First-principles data

According to HSE06, potassium nitrate (KNO$_{3}$) (#155) has a conventional cell volume (hexagonal axes, Z = 3) of 267.0 Å³.

At the HSEsol level, Mo4SiGe (Pmc21) shows a conventional cell volume (12 atoms) of 174.1 Å³.

According to PET-OMAD-S (machine-learned potential), ordered Cd$_{0.8}$Hg$_{0.2}$S$_{0.4}$Te$_{0.6}$ (#8) has a conventional cell volume (20 atoms) of 603.7 Å³.

According to PBE, Tm$_{2}$Ni$_{2}$Sn (#127) has a conventional cell volume of 191.6 Å³ and a number of formula units Z of 2.

At the HSE06 level, TlTaF6 (R-3) shows a conventional cell volume (hexagonal axes, 24 atoms) of 644.1 Å³ and a volume per atom of 26.84 Å³.

At the r2SCAN+U+rVV10 level, V$_{3}$SI$_{7}$ (#8) shows a conventional cell volume of 702.7 Å³ and a number of atoms in the cell of 22.

At the PBEsol level, ZnCo$_{3}$Te$_{4}$O$_{12}$ (#2) (remark: not the ground state) shows a conventional cell volume (Z = 1) of 231.8 Å³ and a volume per atom of 11.59 Å³.

According to r2SCAN, Ca2TbAu2As2 (R-3m) has a conventional cell volume (hexagonal axes, 21 atoms) of 541.6 Å³ and a volume per atom of 25.79 Å³.